| formula | symmetry | theory | result |
|---|---|---|---|
| Na3Mn2CrS6 (sodium manganese chromium sulfide) | C2/m | r²SCAN | electron effective mass for density of states calculations 1.6 m_0; conduction-band effective DOS at 300 K 5.3e+19 cm⁻³; spacing of the two lowest conduction bands in the spin channel of the CBM 0.39 eV; hole effective mass mh* 1.8 m_0; valence band DOS mass 3.6 m_0; effective DOS Nv (T = 300 K) 1.7e+20 cm⁻³ |
| Ti-Nb-Mo compound TiNb4Mo3 | Pmmm | r²SCAN | interband contribution to ε2 at 0.5 eV 119; interband contribution to ε2 at 0.75 eV 73; interband contribution to ε2 at 1 eV 49; interband contribution to ε2 at 1.25 eV 32; interband contribution to ε2 at 1.5 eV 26; interband contribution to ε2 at 2 eV 24 |
| SrAg2F8 (strontium silver fluoride) | I422 | r²SCAN | static relative permittivity 4.9 |
| Tl2BaTa2O7 (thallium barium tantalum oxide) | I4/mmm | r²SCAN | distance between the nearest tantalum and oxygen atoms 1.85 angstrom; distance between the nearest barium and oxygen atoms 2.83 angstrom; distance between the nearest thallium and oxygen atoms 2.88 angstrom |
| K6HgSe4 | P63mc | r²SCAN | r2SCAN-calculated ε_inf 3.86 |
| (NH4)2NaVF6 | C2/m | HSE06 | highest V on-site moment magnitude within atom-centered spheres 1.54 μ_B |
| Bi3AsTe3 | P21/m | r²SCAN+rVV10 | electron effective mass for density of states calculations 0.35 m_0; conduction-band effective DOS at 300 K 5.1e+18 cm⁻³; energy offset of the second conduction band from the first 0.22 eV; hole effective mass mh* 0.67 m_0; valence band DOS mass 2.4 m_0; effective DOS Nv (T = 300 K) 9e+19 cm⁻³ |
| Ba-Mg-Pd compound BaMg2Pd3 | P6/mmm | r²SCAN | ε1 at 633 nm -6.9; ε2 at 633 nm 15 |